Calculated properties

formula	symmetry	case	theory	change in total magnetization [μB]
HgCrO4	Cmcm	neutral Hg vacancy, Hg-rich	r2SCAN meta-GGA	0.0
Li2RhF6	P42/mnm	neutral V_Rh defect, Rh-rich growth conditions	r2SCAN meta-GGA	3